First-principles data

compound & space group & theory & remark & net spin moment [μB per atom] \\
\hline
baddeleyite-type NbON & P2$_1$/c, No. 14 & optB86b-vdW & - & 0.00 \\
Cs$_3$ZnI$_5$ & I4/mcm, No. 140 & r²SCAN+rVV10 & - & 0.00 \\
Mg$_2$FeBr$_6$ & Fm$\bar{3}$m, No. 225 & WC & - & 0.45 \\
RbLiPr2H6 & P4/nmm & PBE & 4f moments left out & 0.00 \\